Computed values

| Crystal | Symmetry | Functional | Remark | Formation enthalpy [eV atom⁻¹] |
|---|---|---|---|---|
| K2PtS2 | Immm | r2SCAN+rVV10 | - | -1.12 |
| double perovskite Sr2ZnWO6 | P2_1/c | RPBE | doubtful: it includes the strain energy of another functional's geometry | -2.21 |
| Hf4C3F2 | P-3m1 | r2SCAN+rVV10 | - | -1.85 |
| antiperovskite La3InN | Pm-3m | DFT (PBE) | - | -0.87 |
| Cu3TiS4 | P-43m | r2SCAN+rVV10 | - | -0.73 |
| ordered Mg0.5Zn0.5O | I-42d | DFT (PBEsol) | - | -2.09 |
| BaSbO3 | Fm-3m | DFT (r2SCAN) | - | -2.20 |
| Zr3Ni3Sb4 | I-43d | DFT (r2SCAN) | - | -0.72 |